r²SCAN predicts that the (211) surface of Ti4TaIr3 (Im-3m) has a surface energy of 2.54 J/m^2.